Formula, Space group, Functional, Result
CdZn2Te3, P3m1, PET-OMat-S+D3(BJ) (machine-learned potential), cell volume V (6 atoms) 181.6 Å³
MgCd3SSeTe2, Pmm2, DFT (PBEsol), cell volume V (8 atoms) 237.4 Å³
wurtzite ClLi, -, SCAN, cell volume V 81.35 Å³; number of atoms in the cell 4; volume per atom 20.34 Å³
La2CoFeSi4, Amm2, N12, cell volume V 271.7 Å³; number of formula units Z 2